DFT results

a learned potential, harmonic, on a structure that the potential relaxed and DFT didn't predicts that monoclinic Bi3Fe2GaO9 (space group No. 9) has an ω_upper/ω_lower of the lowest phonon gap (MLIP, 1 if none) of 1.15, a zero-point energy from a machine-learned potential of 57.2 meV/atom and a S_vib (298 K, MLIP) of 351 J/(mol K).